Computed values

Within r²SCAN, NbTiN (space group P3m1, no. 156) is found to have a computed band-gap energy of 0.00 eV.
A Ca<sub>i</sub> center in ZnCa<sub>5</sub>O<sub>6</sub> (space group C2/m, no. 12) was studied in r2SCAN with HSE06 band edges (remark: further charges may be stable), where its number of unpaired electrons in the +2 charge state equals 0.00 and its number of unpaired electrons in the +1 charge state equals 1.